First-principles data

Calculations on O_i in non-crystalline Hf16.67O66.67Si16.67 (site-averaged) with HSE06 (remark: this method failed its lab check; a learned potential made the glass) yield a charge-state transition level (0/2−) referenced to the VBM of 2.16 eV and a charge-state transition level (0/2−) under the CBM of 3.78 eV. Calculations on As_Cr in zircon-type CaCrO4 with r2SCAN with HSE06 band edges (remark: further charges may be stable) yield a charge-state transition level (0/−) referenced to the VBM of 1.88 eV and a charge-state transition level (0/−) under the CBM of 1.81 eV. With r2SCAN with HSE06 band edges, we obtain for V_Br in K3B6O10Br (R3m) a charge-state transition level (+/0) referenced to the VBM of 4.62 eV, a charge-state transition level (+/0) under the CBM of 2.04 eV, a charge-state transition level (0/−) referenced to the VBM of 6.29 eV and a charge-state transition level (0/−) under the CBM of 0.37 eV. With r2SCAN with HSE06 band edges, we obtain for V_Zn in LaZnPO (P4/nmm) (remark: further charges may be stable) a charge-state transition level (2+/0) referenced to the VBM of 0.07 eV, a charge-state transition level (2+/0) under the CBM of 1.36 eV, a charge-state transition level (0/2−) referenced to the VBM of 0.25 eV and a charge-state transition level (0/2−) under the CBM of 1.18 eV.